Calculations on CuZr2As4 (P-4m2) with DFT (LDA) yield a density of electronic states g(E) within roughly 0.2 eV on either side of the Fermi level of 0.257 states/eV per atom.
With DFT (r2SCAN), we obtain for NbFe8Al3 (P3m1) a Fermi-level density of states of 0.56 per eV per atom.
Calculations on Tl2ReI4Cl2 (C2/m) with r2SCAN+rVV10 yield an effective electron mass in the b direction of 0.54 m₀, an electron mass 20° off the [101] direction of 1.3 m₀ and an electron mass 17° off the [10−1] direction of 46 m₀.
Calculations on GaCuY (Pnma) with DFT (r2SCAN) yield an elastic stiffness C11 of 145 GPa, an elastic stiffness C12 of 39.3 GPa, an elastic stiffness C13 of 54.1 GPa, an elastic stiffness C22 of 180 GPa, an elastic stiffness C23 of 68.5 GPa and an elastic stiffness C33 of 143 GPa.